Simulation summary

At the PBEsol level, Ga3BP3As (Amm2) (on the lattice of Ga3BP3Sb) (remark: doubtful) shows a relative permittivity εr (electronic contribution, averaged over directions) of 12.14 and a directionally averaged long-wavelength refractive index of 3.485.
According to PBEsol, Cs2HfBr4I2 (I4/mmm) has a V/N of 37.7 Å3/atom.
At the r2SCAN+rVV10 level, Zr2SiAsSe2 (P-4m2) shows a Zr 4d contribution to N(EF) in states per eV per Zr atom of 0.59, a Si 3p contribution to N(EF) in states per eV per Si atom of 0.14, an As 4s contribution to N(EF) in states per eV per As atom of 0.054, an As 4p contribution to N(EF) in states per eV per As atom of 0.10 and a Se 4p contribution to N(EF) in states per eV per Se atom of 0.10.
At the r2SCAN level, TiPdAg2 (P4mm) shows a principal component of the electric field gradient at the titanium site of 1.72 ×10²¹ V/m², a (Vxx − Vyy)/Vzz at the Ti site of 0.00, a magnitude of CQ(Ti) of 10.3 MHz, a highest Ti NQR frequency of 2.21 MHz, a principal component of the electric field gradient at the palladium site of 0.69 ×10²¹ V/m² and a (Vxx − Vyy)/Vzz at the Pd site of 0.00.